GGA-PBE run on tetragonal lanthanum oxyfluoride [No. 129] finished: unit-cell volume = 98.36 Å³, number of atoms in the cell = 6
r²SCAN+D3(BJ) run on W2SSe3 [Cm] finished: conventional cell volume = 477.9 Å³, number of formula units Z = 4
r²SCAN run on rock-salt scandium antimonide finished: cell volume V (Z = 4) = 204.3 Å³
GGA-PBEsol run on Hg3S2Se [No. 9] finished: unit cell volume = 635.1 Å³, number of formula units Z = 4, volume per atom = 26.46 Å³
revPBE run on HfTiO4 [P-4m2] finished: volume of the unit cell = 65.87 Å³, number of atoms in the cell = 6
r²SCAN run on La2Zn [No. 63] finished: volume of the conventional unit cell (Z = 4) = 363.2 Å³
r²SCAN run on SnGa2Cu2 [No. 164] finished: conventional cell volume (Z = 1) = 87.06 Å³
r²SCAN+rVV10 run on shandite Sn2Rh3S2 finished: volume of the conventional unit cell (hexagonal axes) = 367.9 Å³, number of formula units Z = 3, volume per atom = 17.52 Å³